First-principles data

When the (103) surface of NaNi2Ge2 (I4/mmm) is calculated with RPBE (remark: relaxed again to a volume 9% larger than its try's), the H adsorption energy (RPBE) is 0.11 eV, the *OH adsorption energy ΔE from RPBE is -0.28 eV and the E_ads(H) − E_ads(OH) (RPBE) is 0.38 eV.